Computed values

LiFePuO6 [P42nm] was studied in r²SCAN, where its energy above the ground-state hull equals 91 meV per atom, its atomization energy per atom equals 4.93 eV atom⁻¹, its ρ equals 6.49 g/cm3 and its formation energy with SOC equals -2.046 eV atom⁻¹.
Within r²SCAN, AgSnSbS4 [Imma] is found to have an energy above the ground-state hull of 45 meV per atom, an atomization energy per atom of 3.24 eV atom⁻¹, a ρ of 4.72 g/cm3 and a formation energy with SOC of -0.309 eV atom⁻¹.
La3PaS7 [Cmcm] was studied in r2SCAN+rVV10, where its energy above the ground-state hull equals 54 meV per atom, its atomization energy per atom equals 6.00 eV atom⁻¹, its ρ equals 4.84 g/cm3 and its formation energy with SOC equals -2.275 eV atom⁻¹.
Within r2SCAN+U, CuFeRhO4 [C2221] is found to have an energy above the ground-state hull of 41 meV per atom and a ρ of 6.40 g/cm3.
Within r2SCAN+rVV10, BaLaCl5 [C2/c] is found to have an energy above the ground-state hull of 10 meV per atom, an atomization energy per atom of 4.79 eV atom⁻¹ and a ρ of 3.97 g/cm3.
Li3RhO4 [C2/m] was studied in r²SCAN, where its energy above the ground-state hull equals 0.0 meV per atom, its atomization energy per atom equals 4.30 eV atom⁻¹ and its ρ equals 4.44 g/cm3.
Within r2SCAN+rVV10, C12H24N3O12Sm [R3] (remark: 4f levels left out) is found to have an energy above the ground-state hull of 89 meV per atom and a ρ of 2.09 g/cm3.
Within r2SCAN+U, KPu(SO4)2 [P-1] is found to have an energy above the ground-state hull of 0.0 meV per atom and a ρ of 4.99 g/cm3.
Within r2SCAN+rVV10, C6H14N4O6Zn [P-1] is found to have an energy above the ground-state hull of 66 meV per atom, an atomization energy per atom of 4.44 eV atom⁻¹ and a ρ of 1.86 g/cm3.
Experimentally, K2Ag2SnS4 (orthorhombic) has a density of 3.954 g/cm³ (calculated from X-ray cell). K2Ag2SnS4 [P2/c] was studied in r2SCAN+rVV10, where its energy above the ground-state hull equals 0.0 meV per atom, its atomization energy per atom equals 3.45 eV atom⁻¹, its ρ equals 4.04 g/cm3 and its formation energy with SOC equals -0.782 eV atom⁻¹.
Within r²SCAN, Li2CuF4 [P4122] is found to have an energy above the ground-state hull of 8 meV per atom, an atomization energy per atom of 4.10 eV atom⁻¹ and a ρ of 3.54 g/cm3.
Tl2TmInBr6 [R3] was studied in r2SCAN+rVV10 (remark: 4f levels left out), where its energy above the ground-state hull equals 34 meV per atom, its ρ equals 5.60 g/cm3 and its formation energy with SOC equals -1.317 eV atom⁻¹.
Within r²SCAN, RbNa7Co2O6 [C2/m] is found to have an energy above the ground-state hull of 0.0 meV per atom, an atomization energy per atom of 3.56 eV atom⁻¹ and a ρ of 3.08 g/cm3.
Within r2SCAN+U, Ca4FeGa3O10 [P21/c] is found to have an energy above the ground-state hull of 8 meV per atom and a ρ of 4.42 g/cm3.
BaVF5 [P212121] was studied in r2SCAN+U, where its energy above the ground-state hull equals 0.0 meV per atom and its ρ equals 4.68 g/cm3.
Within r2SCAN+rVV10, RbHgI [P4/nmm] is found to have an energy above the ground-state hull of 102 meV per atom, an atomization energy per atom of 2.05 eV atom⁻¹, a ρ of 5.62 g/cm3 and a formation energy with SOC of -1.005 eV atom⁻¹.